Simulation summary

crystal & symmetry & method & cell volume [Å³] & number of atoms in the cell & volume per atom [Å³] \\
\hline
Hf$_{3}$CoN & Cmcm & r²SCAN+rVV10 & 306.6 & 20 & 15.33 \\